Computed values

| Crystal | Symmetry | Theory | Conventional cell volume [Å³] | Number of formula units Z |
|---|---|---|---|---|
| Zn2SeTe | #156 | PBEsol | 100.4 | 1 |